PBEsol+DMFT gives orthorhombic WRh2 (Immm, #71) (in the WCo2 lattice) an electronic heat capacity coefficient γ of 5.781 mJ/(mol K²).